compound & space group & method & 400–700 nm absorption cross section per volume of a sphere in water in the small-particle limit [μm²/μm³] & 700–1350 nm absorption cross section per volume of a sphere in water in the small-particle limit [μm²/μm³] \\
\hline
Ag2Zn & P-3m1 & r²SCAN & 28 & 1.6 \\